We ran r²SCAN on K₃AgCd₂F₉ (P3̄m1) and found that its mean-field critical temperature is 233 K, its Curie-Weiss temperature θ_CW is 233 K and its spin-wave bandwidth is 185 meV.
When Nb₆Ni₁₆Ge₇ (Fm3̄m) is calculated with r²SCAN, the mean E_vac for a set of vacancies is 1.13 eV.
When holes in mixed-valence perovskite CsAuBr₃ is calculated with r²SCAN + spin-orbit coupling (remark: The undoped crystal's own electrons and holes change the coefficient by 10 μV/K or more up to 10¹⁹ per cm³ at 600 K and up to 10¹⁹ at 900 K, and the second set's often at heavier doping and lower temperature too. Those values hang on the gap, and on giving electrons and holes the same relaxation time. r2SCAN usually makes a gap too narrow. HSE06 gives these bands a gap of 0.72 eV), the thermopower at 600 K for a doping level of 1e+18 cm⁻³ is 126 uV/K, the thermopower at 600 K for a doping level of 1e+19 cm⁻³ is 334 uV/K, the thermopower at 600 K for a doping level of 1e+20 cm⁻³ is 177 uV/K and the thermopower at 600 K for a doping level of 1e+21 cm⁻³ is 53 uV/K.
We ran r²SCAN on Ag6SiO4(SO4) (I41/amd) (at 300 K) and found that its frequency ω at which the normalized cumulative κ_L of 100 nm grains reaches 50% is 45 cm-1 and its frequency ω at which the normalized cumulative κ_L of 100 nm grains reaches 90% is 286 cm-1.